Simulation summary

Within DFT (PBEsol), Al₅In₂N₄As₃ (Cm, #8) (at the lattice parameters of In₂Ga₅N₄As₃) is found to have a lowest zone-center optical phonon frequency (negative if imaginary) of 55.88 cm^-1. Within DFT (r2SCAN), lanthanum disulphide (C2/m, #12) is found to have a lowest zone-center optical phonon frequency (negative if imaginary) of 70.62 cm^-1, an average electronic part of the relative permittivity of 6.370 and a n_avg (long-wavelength limit, mean over directions) of 2.524.